When alpha-Pt₂Si (under an applied pressure of 2.5 GPa) is calculated with r2SCAN+SOC, the density of states within about 0.2 eV of the Fermi level is 0.253 states/eV per atom and the mean Fermi velocity is 9.863 10⁵ m/s.
We ran r2SCAN meta-GGA on a free-standing 2D crystal of ZrCl (strained +1.6% along both in-plane axes) (remark: doubtful) and found that its density of states within about 0.2 eV of the Fermi level is 0.167 states/eV per atom.
When hexagonal close-packed Lu (+1% equibiaxial strain in (0001)) is calculated with DFT (PBEsol), the density of states within about 0.2 eV of the Fermi level is 1.621 states/eV per atom, the mean Fermi velocity is 3.108 10⁵ m/s, the Drude plasma energy (mean over directions) is 4.362 eV, the Drude plasma energy (in the basal plane) is 3.700 eV, the Drude plasma energy (along c) is 5.451 eV and the resistivity times mean free path, ρλ (mean over directions) is 9.549 10⁻¹⁶ Ω m².
We ran rev-vdW-DF2 on ZrTa2C3 [P-3m1] and found that its density of states within about 0.2 eV of the Fermi level is 0.292 states/eV per atom.
We ran optB88-vdW on NbS₂ [P-3m1, no. 164] (+2% equibiaxial strain in (0001)) and found that its density of states within about 0.2 eV of the Fermi level is 0.708 states/eV per atom, its mean Fermi velocity is 3.909 10⁵ m/s, its energy relative to the unstrained cell is 9.192 meV/atom and its mean in-plane stress, positive in tension is 3.443 GPa.
We ran r2SCAN meta-GGA on C15 ZrZn₂ (uniaxial [001] strain of -3%, laterally clamped) and found that its density of states within about 0.2 eV of the Fermi level is 1.175 states/eV per atom, its energy relative to the unstrained cell is 9.435 meV/atom and its uniaxial stress, positive in tension is -6.340 GPa.
We ran DFT (PBE) on rock-salt ZrC(001) surface [Fm-3m, no. 225] (4.7 Å thick film) (remark: doubtful) and found that its density of states within about 0.2 eV of the Fermi level is 0.108 states/eV per atom.
When alpha-Sn [Fd-3m, no. 227] (under uniaxial strain of -2.4% in the [110] direction) is calculated with AM05, the density of states within about 0.2 eV of the Fermi level is 0.067 states/eV per atom, the energy relative to the unstrained cell is 3.327 meV/atom and the uniaxial stress, positive in tension is -1.319 GPa.
When beta-WB is calculated with PW91, the density of states within about 0.2 eV of the Fermi level is 0.397 states/eV per atom and the mean Fermi velocity is 6.709 10⁵ m/s.
When CaZn2Sb2 [P-3m1] is calculated with AM05, the density of states within about 0.2 eV of the Fermi level is 0.040 states/eV per atom.
We ran DFT-LDA on orthorhombic PtGe and found that its density of states within about 0.2 eV of the Fermi level is 0.248 states/eV per atom.
When WTiC2 [P-6m2] (on the lattice of WMoC2) is calculated with DFT (PBEsol), the density of states within about 0.2 eV of the Fermi level is 0.690 states/eV per atom, the mean Fermi velocity is 2.754 10⁵ m/s, the Drude plasma energy (mean over directions) is 4.176 eV, the Drude plasma energy (in the basal plane) is 4.414 eV, the Drude plasma energy (along c) is 3.654 eV and the resistivity times mean free path, ρλ (mean over directions) is 9.956 10⁻¹⁶ Ω m².
We ran DFT-LDA on Ti2CSn MAX phase [P63/mmc] and found that its density of states within about 0.2 eV of the Fermi level is 0.459 states/eV per atom.
When L11 PtCu [R-3m] (at 20 GPa) is calculated with DFT (PBE) (remark: doubtful), the density of states within about 0.2 eV of the Fermi level is 0.380 states/eV per atom.
When hcp Y [P6₃/mmc, no. 194] is calculated with DFT (PBE), the density of states within about 0.2 eV of the Fermi level is 1.968 states/eV per atom and the mean Fermi velocity is 2.603 10⁵ m/s.
We ran vdW-DF-cx on WReO₆ [P4/mmm, no. 123] (under an applied pressure of 7.5 GPa) and found that its density of states within about 0.2 eV of the Fermi level is 0.152 states/eV per atom.
We ran r2SCAN meta-GGA on D022 TiAl₃ (under uniaxial strain of -0.8% in the [001] direction) and found that its density of states within about 0.2 eV of the Fermi level is 0.415 states/eV per atom, its mean Fermi velocity is 4.877 10⁵ m/s, its Drude plasma energy (mean over directions) is 4.390 eV, its Drude plasma energy (in the basal plane) is 4.522 eV, its Drude plasma energy (along c) is 4.114 eV and its resistivity times mean free path, ρλ (mean over directions) is 14.24 10⁻¹⁶ Ω m².
We ran DFT (PBEsol) on ZrMoN₂ [P-6m2, no. 187] and found that its density of states within about 0.2 eV of the Fermi level is 0.528 states/eV per atom, its mean Fermi velocity is 2.597 10⁵ m/s, its shear modulus (Hill average) is 136.4 GPa, its Young's modulus (Hill average) is 355.9 GPa, its elastic constant C11 is 487.8 GPa and its elastic constant C12 is 200.0 GPa.
We ran DFT (PBE) on B2 RuSi (under uniaxial strain of -1.5% in the [110] direction) (remark: doubtful) and found that its density of states within about 0.2 eV of the Fermi level is 0.131 states/eV per atom.
We ran r2SCAN meta-GGA on Cu₃Bi₃Sn₂ [P4mm, no. 99] and found that its density of states within about 0.2 eV of the Fermi level is 0.457 states/eV per atom.
We ran DFT (PBEsol) on NiCoSi₂ [P4/mmm, no. 123] (in the RuCoSi₂ lattice) and found that its density of states within about 0.2 eV of the Fermi level is 0.647 states/eV per atom and its mean Fermi velocity is 3.692 10⁵ m/s.
We ran DFT (PBEsol) on TiWRuC [P-6m2] and found that its density of states within about 0.2 eV of the Fermi level is 0.524 states/eV per atom, its shear modulus (Hill average) is 110.3 GPa, its Young's modulus (Hill average) is 292.2 GPa, its elastic constant C11 is 460.9 GPa, its elastic constant C12 is 183.6 GPa and its elastic constant C13 is 174.1 GPa.
When TiMoCo₆ [P-6m2, no. 187] is calculated with DFT (PBE), the density of states within about 0.2 eV of the Fermi level is 0.944 states/eV per atom.
We ran DFT (PBEsol) on Zr2Mo2CN [I-4m2] and found that its density of states within about 0.2 eV of the Fermi level is 0.785 states/eV per atom, its shear modulus (Hill average) is 80.58 GPa, its Young's modulus (Hill average) is 210.9 GPa, its elastic constant C11 is 371.5 GPa, its elastic constant C12 is 120.7 GPa and its elastic constant C13 is 136.0 GPa.